| Formula | Symmetry | Theory | Result |
|---|---|---|---|
| Li2CdSiSe2STe | Cm, monoclinic | GGA-PBEsol | unit cell volume 381.4 Å³; number of formula units Z 2; volume per atom 23.84 Å³ |
| ZnAl2SeTe3 | P1, triclinic | r²SCAN | unit cell volume 204.5 Å³; number of atoms in the cell 7 |
| LiIn | P63/mmc, hexagonal | r²SCAN | unit cell volume (Z = 4) 164.1 Å³ |
| Sn6CuTeSe | P-6, hexagonal | r²SCAN | cell volume V 237.8 Å³; number of formula units Z 1 |
| NaPt4In4 | R-3m | r²SCAN | unit cell volume (hexagonal axes) 512.7 Å³; number of atoms in the cell 27 |
| Y8Si7O25(SO3) | Cm, monoclinic | r2SCAN0 | unit-cell volume 1122 Å³; number of atoms in the cell 88 |
| NbNiSi | P4/nmm, tetragonal | r²SCAN | unit cell volume (Z = 2) 80.88 Å³ |
| GaCl3 | C2/m | MACE-MPA-0 (a learned potential that was trained on PBE), at its own relaxed structure and not DFT's | unit cell volume 567.7 Å³; number of atoms in the cell 16; volume per atom 35.48 Å³ |
| Ra2LuMoO6 | Immm, orthorhombic | r2SCAN+U | unit-cell volume 299.2 Å³; number of formula units Z 2 |
| Al2Ga2NAs3 | Pmm2, orthorhombic | optB88-vdW | volume of the unit cell 162.1 Å³; number of atoms in the cell 8 |
| Bi2GeO5 | Cmc21, orthorhombic | r²SCAN | unit cell volume (Z = 4) 469.1 Å³ |
| BeCd3SeTe3 | Amm2, orthorhombic | HSE06 | cell volume V (Z = 2) 483.2 Å³ |
| LaAlO3 | Imma | LAK | unit-cell volume 222.5 Å³; number of atoms in the cell 20; volume per atom 11.12 Å³ |
| Al5P3Sb2 | R3m | GGA-PBEsol | conventional cell volume (hexagonal axes, 30 atoms) 710.5 Å³ |
| HfZrMoRh | P4mm, tetragonal | optB88-vdW | volume of the conventional unit cell 71.94 Å³; number of atoms in the cell 4 |
| K4AgCl5 | Immm | PET-OMat-S (machine-learned potential) | unit-cell volume (Z = 2) 600.2 Å³ |
| SnSi | I-4m2, tetragonal | LDA | volume of the conventional unit cell 84.13 Å³; number of atoms in the cell 4 |
| CaF2 | P63/mmc, hexagonal | GGA-PBEsol | unit cell volume 71.93 Å³; number of formula units Z 2; volume per atom 11.99 Å³ |
| LiV2N3 | Cmcm, orthorhombic | GGA-PBEsol | unit cell volume 236.6 Å³; number of atoms in the cell 24 |
| Fe4Mn | I4/mmm, tetragonal | PET-OMat-S (machine-learned potential) | conventional cell volume 112.5 Å³; number of atoms in the cell 10 |
| BaOs2SiP | I4mm, tetragonal | GGA-PBE | unit cell volume 203.3 Å³; number of atoms in the cell 10 |
| KNi2Se2 | I4/mmm, tetragonal | PET-OMat-S (machine-learned potential) | unit cell volume 204.2 Å³; number of atoms in the cell 10 |
| Mn3HgS3Se | Pm, monoclinic | GGA-PBEsol | cell volume V 183.8 Å³; number of atoms in the cell 8 |
| Mg6ZnHg3S2Te8 | Cm, monoclinic | GGA-PBEsol | cell volume V 1242 Å³; number of atoms in the cell 40; volume per atom 31.06 Å³ |